GeP$_{3}$ in R$\bar{3}$m by r²SCAN -> E$_{f}$ 0.03 eV atom⁻¹
Cr$_{2}$AgLiO$_{4}$ in P$\bar{3}$m1 by r2SCAN+U -> E$_{f}$ -2.03 eV atom⁻¹